compound & symmetry & functional & result \\
\hline
Mg11Mn7V6O24 & P-4m2 & r²SCAN+U & cell volume V 481.4 Å³; number of atoms in the cell 48 \\
PtRh & R-3m & revPBE & volume of the unit cell (hexagonal axes, 6 atoms) 90.29 Å³ \\